compound; space group; case; method; remark; result
cubic LiCl(100) on top of cubic Lu2O3(100); -; -; r²SCAN+rVV10; -; "W_sep 0.883 J/m^2; minimum interfacial distance 1.75 Å; interfacial dipole energy -0.706 eV"
CuBS2; I-42d; -; the RPA on the bulk modulus (on r²SCAN's orbitals); -; bulk modulus in the random-phase approximation 120.7 GPa
AlBNSb; P3m1; at a pressure of 4 GPa; r²SCAN+rVV10; -; "unit cell dimension a 3.203 Å; unit-cell edge length c 19.14 Å; mass per unit volume 5.084 g/cm3; mean NN distance 1.972 Å; smallest first-neighbour distance of boron 1.463 Å; longest B–neighbour distance in the first coordination sphere 2.163 Å"
IrZn2Sb; P21; -; r²SCAN+rVV10; -; ΔHf -0.2 eV atom⁻¹
Sc3Au2Al; P4/mmm; -; r2SCAN; -; "bare Drude plasma energy 4.07 eV; lowest principal unscreened plasma frequency 2.97 eV; lowest bulk plasmon energy 12.61 eV; −Re(ε)/Im(ε) at a wavelength of 633 nm 0.22; fraction of incident sunlight absorbed by an opaque specimen 44 %; visible transmittance T_vis at a film thickness of 10 nm 33 %"
Ti2PtSiGe; I4/m; -; HSE06; -; N(E) within ~0.4 eV of EF 0.412 states/eV per atom
BaCaCu; I4mm; -; PBEsol+SOC; -; "N(E) within ~0.2 eV of EF 1.054 states/eV per atom; mean Fermi velocity ⟨vF⟩ 3.322 10⁵ m/s"
ScPd2Cu3; C2/c; -; r2SCAN; -; "CIELAB lightness 77; CIELAB a* (+ red, − green) -1; CIE b* 1; C* (CIELAB color) 2"
SrAg8Se6; R-3; -; HSE06; -; calculated electronic band gap 0.0 eV
L12 PdAu3; -; -; revPBE+D3; -; unit cell dimension a 4.021 Å
Rh3AuAl4; P4/mmm; -; r2SCAN; -; "modulus of rigidity 83.0 GPa; Young's modulus 217 GPa; negative ratio of transverse to axial strain 0.31; mass per unit volume 9.15 g/cm3; B 189 GPa; universal anisotropy 0.21"
Cu6RhF12; R-3; -; r2SCAN; -; "d(log moment)/d(log volume) -0.07; B 72.3 GPa"
RbSmMgS3; P21/m; -; r²SCAN+rVV10; 4f levels left out; "E above hull 87 meV/atom; mass per unit volume 3.44 g/cm3"
SrZn2Sb2; P-3m1; Al_Zn, defect formation energy minimized over growth conditions; r²SCAN+rVV10 with HSE06 band edges; -; formation energy for EF in the middle of the band gap 0.36 eV
Ni3Pd; Pm-3m; in the unit cell of Ni3Fe; PBEsol+SOC; -; "N(E) within ~0.2 eV of EF 1.569 states/eV per atom; mean Fermi velocity ⟨vF⟩ 2.163 10⁵ m/s; maximum local spin moment 0.699 Bohr magnetons"
PbSc2Se4; R-3m; -; vdW-DF3-opt2; -; atomic volume 25 A^3/atom
Ba16W7ReO39N; Cm; -; HSE06; -; total magnetic moment per atom 0.0 Bohr magnetons per atom
MgHg7SSe7; P3m1; -; PET-OMAD-S (machine-learned potential); without LO-TO splitting; highest optical phonon frequency at Γ 281 cm⁻¹
Na2AgCeCl8; P-1; -; r²SCAN+rVV10; -; "electron density-of-states effective mass 14 mₑ; conduction-band effective DOS at room temperature 1.3e+21 cm⁻³; energy separation to the next conduction band of the same spin 0.15 eV; hole eff. mass 14 mₑ; valence band DOS mass 9.8 mₑ; VB effective density of states at room temperature 7.7e+20 cm⁻³"
Ta5MoMn4; P4/mmm; -; r2SCAN; -; DOS at EF with SOC 0.51 per eV per atom
Zr3Ru2Pt; P4/mmm; -; r2SCAN; -; "real part ε1 of the complex permittivity for 633 nm light -0.13; ε2 at 633 nm 16"
Ca2SnGeTe4; Cmmm; start: r²SCAN, carriers: holes; G0W0@r²SCAN, with spin-orbit coupling where it matters, averaged at 300 K, over all directions; -; average hole effective mass (G0W0) 0.08 mₑ
LiCuAu2; P4/mmm; -; r2SCAN; -; ΔHf -0.3 eV atom⁻¹
Gd3TiO; P-4m2; -; PBEsol+DMFT; 4f levels left out; calculated electronic band gap 0.0 eV